Crystal, Space group, Functional, Result
Mg4IrPt2, "R-3m, no. 166", DFT (r2SCAN), shortest Mg–Pt bond length 2.65 angstrom; shortest Mg–Ir bond length 2.68 angstrom
K2PtP2, "Cmcm, no. 63", r²SCAN+rVV10, nearest-neighbour spacing d(P–P) 2.18 angstrom; shortest Pt–P bond length 2.40 angstrom; shortest K–P bond length 3.22 angstrom
LiCa2PuS4, "P2/m, no. 10", DFT (r2SCAN), shortest Li–S bond length 2.75 angstrom; shortest Pu–S bond length 2.76 angstrom; shortest Ca–S bond length 2.81 angstrom
Ba2CuAu2, "C2/m, no. 12", DFT (r2SCAN), shortest Cu–Au bond length 2.61 angstrom; shortest Ba–Au bond length 3.31 angstrom
BaMg2Ga, "Cmcm, no. 63", DFT (r2SCAN), shortest Mg–Ga bond length 2.82 angstrom; shortest Ba–Ga bond length 3.51 angstrom
Nb2Ga3Al4, C2/m, DFT (r2SCAN), nearest-neighbour spacing d(Ga–Ga) 2.64 angstrom; shortest Nb–Ga bond length 2.67 angstrom; nearest-neighbour spacing d(Al–Al) 2.70 angstrom
AgCd2AlO4, "I-42m, no. 121", DFT (r2SCAN), shortest Al–O bond length 1.77 angstrom; shortest Cd–O bond length 2.19 angstrom; shortest Ag–O bond length 2.38 angstrom
Sc5Al3, P4/mmm, DFT (r2SCAN), shortest Sc–Al bond length 2.97 angstrom
ZrCuSiAs-type LaZnAsO, "P4/nmm, no. 129", DFT (r2SCAN), shortest La–O bond length 2.38 angstrom; shortest Zn–As bond length 2.56 angstrom
Nb4CuC2S, "P-6m2, no. 187", DFT (r2SCAN), shortest Nb–C bond length 2.16 angstrom; shortest Nb–S bond length 2.57 angstrom; shortest Nb–Cu bond length 2.74 angstrom
YbNiGa4, "Cmcm, no. 63", DFT (r2SCAN), shortest Ni–Ga bond length 2.31 angstrom; nearest-neighbour spacing d(Ga–Ga) 2.58 angstrom; shortest Yb–Ga bond length 2.90 angstrom
NaAg5Br8, "I-4, no. 82", r²SCAN+rVV10, shortest Ag–Br bond length 2.68 angstrom; shortest Na–Br bond length 2.80 angstrom
V5MoGe2, "P-4m2, no. 115", DFT (r2SCAN), nearest-neighbour spacing d(V–V) 2.37 angstrom; shortest V–Mo bond length 2.40 angstrom; shortest V–Ge bond length 2.64 angstrom
K7BaLu2B15O30, "R32, no. 155", DFT (r2SCAN), shortest B–O bond length 1.33 angstrom; shortest Lu–O bond length 2.18 angstrom; shortest Ba–O bond length 2.67 angstrom; shortest K–O bond length 2.67 angstrom
Cs3Np2Br9, "R-3c, no. 167", r²SCAN+U, shortest Np–Br bond length 2.82 angstrom; shortest Cs–Br bond length 3.91 angstrom
ZnInAlTe3Se, "P1, no. 1", r²SCAN+rVV10, shortest Al–Se bond length 2.42 angstrom; shortest Zn–Se bond length 2.49 angstrom; shortest Al–Te bond length 2.62 angstrom; shortest In–Se bond length 2.63 angstrom